Simulation summary

formula; space group; theory; result
RbCo2ScBr8; C2/m; r2SCAN+U+rVV10; "volume of the unit cell (Z = 2) 757.9 Å³; volume per atom 31.58 Å³"
Th3Pd6As5; Pmmn; DFT-r2SCAN; "volume of the unit cell 539.3 Å³; number of atoms in the cell 28"
platinum disulphide; P3̄m1; PET-OMat-S+D3(BJ) (machine-learned potential); "volume of the unit cell 51.75 Å³; number of formula units Z 1"
IrIn₆Ge₂; P6̄2m; DFT-r2SCAN; "volume of the unit cell 198.9 Å³; number of atoms in the cell 9; volume per atom 22.10 Å³"